Computed values

According to r²SCAN, Ge2Ta3 (space group P4/mbm, tetragonal) has a calculated energy gap of 0.00 eV.